DFT results

r²SCAN+rVV10 run on LiB₂C₂ (space group P3̄m1, no. 164) finished: unit-cell volume (5 atoms) = 41.45 Å³
SevenNet-0 (machine-learned potential) run on Ti₂NbMoO₈ (space group C2/m, no. 12) finished: volume of the unit cell = 278.6 Å³, number of atoms in the cell = 24
r2SCAN meta-GGA run on SnGa (space group P6₃/mmc, no. 194) finished: conventional cell volume (Z = 2) = 95.97 Å³
r²SCAN+D3(BJ) run on Nb₂S (space group P4/nmm, no. 129) finished: unit cell volume = 101.3 Å³, number of formula units Z = 2, volume per atom = 16.88 Å³
r2SCAN meta-GGA run on Cu₄Au₅Pd (space group Cmmm, no. 65) finished: cell volume (Z = 2) = 297.4 Å³, volume per atom = 14.87 Å³
PET-OMat-S (machine-learned potential) run on Sn₂ZrC₃ (space group Imm2, no. 44) finished: conventional cell volume = 199.6 Å³, number of atoms in the cell = 12, volume per atom = 16.64 Å³
DFT (PBEsol) run on defect chalcopyrite In₂HgTe₄ (space group I4̄, no. 82) finished: cell volume (Z = 2) = 479.9 Å³, volume per atom = 34.28 Å³
r2SCAN meta-GGA run on AlZr₃ (space group Pmmn, no. 59) finished: unit cell volume (Z = 2) = 169.9 Å³, volume per atom = 21.24 Å³
r²SCAN+rVV10 run on Cr₂AcLaO₆ (space group P4₂/mnm, no. 136) finished: unit cell volume = 236.6 Å³, number of atoms in the cell = 20, volume per atom = 11.83 Å³
r2SCAN meta-GGA run on AuFeCa₂N (space group P4/mmm, no. 123) finished: unit cell volume (5 atoms) = 92.15 Å³
r2SCAN meta-GGA run on HfSr₂SiO₆ (space group Fm3̄m, no. 225) finished: volume of the unit cell = 463.6 Å³, number of formula units Z = 4
DFT (PBEsol) run on Li₂SiS₃ (space group Cc, no. 9) finished: cell volume = 464.7 Å³, number of formula units Z = 4
r2SCAN meta-GGA run on ordered In₀.₆₂₅Ga₀.₃₇₅Bi (space group C2/m, no. 12) finished: conventional cell volume (32 atoms) = 925.7 Å³, volume per atom = 28.93 Å³
r2SCAN meta-GGA run on FeCoPd6 (space group P4/mmm) finished: unit cell volume = 114.6 Å³, number of formula units Z = 1
r²SCAN+D3(BJ) run on ordered HfI₀.₅Cl₀.₅Br₂ (space group Pm, no. 6) finished: unit cell volume = 254.6 Å³, number of atoms in the cell = 8
DFT (PBEsol) run on PdNi (space group R-3m) finished: unit-cell volume (hexagonal axes) = 76.23 Å³, number of formula units Z = 3
vdW-DF2 run on EuNiZnAl2 (space group Fmm2) finished: cell volume (20 atoms) = 397.4 Å³
SOGGA run on SnPbSSe (space group R3m, no. 160) finished: unit cell volume (hexagonal axes, Z = 6) = 613.6 Å³
r2SCAN meta-GGA run on NbPt2Be (space group P4/mmm) finished: conventional cell volume (4 atoms) = 54.80 Å³
optB86b-vdW run on InMo₃ (space group Cmmm, no. 65) finished: unit-cell volume (Z = 2) = 134.6 Å³
MACE-MPA-0 (machine-learned potential) run on Ga₆Sr (space group P4/mmm, no. 123) finished: unit-cell volume = 150.4 Å³, number of formula units Z = 1
DFT (PBEsol) run on Al₄CuNi₂Pt (space group P4mm, no. 99) finished: cell volume = 101.3 Å³, number of formula units Z = 1, volume per atom = 12.66 Å³
SevenNet-l3i5 (machine-learned potential) run on MnRh2NiAl4 (space group Cmmm) finished: cell volume (32 atoms) = 423.5 Å³, volume per atom = 13.23 Å³
r²SCAN+rVV10 run on VO₅As (space group P1̄, no. 2) finished: cell volume V = 164.9 Å³, number of atoms in the cell = 14